DFT results

Task: estimate the DFT (r2SCAN) result for ordered K₀.₅Rb₀.₅NaSe [P4mm] (remark: doubtful).
Answer: directionally averaged hole effective mass (harmonic mean) 1.339 m₀

Task: estimate the r²SCAN+rVV10 with HSE06 band edges result for P-6m2 NbN(10-12) on Fm-3m CaO(100) (remark: this method failed a lab check: a barrier's change between two metals on one substrate).
Answer: electron injection barrier 2.06 eV and hole injection barrier 3.25 eV

Q: What does DFT (r2SCAN) give for Sr2Ni2Ir [Immm]?
A: The bulk modulus B is 62 GPa.

Task: estimate the DFT (PBEsol) result for Li₂ZnTi₃O₈ [P2₁3].
Answer: mean atomic volume 10.3 Å³ per atom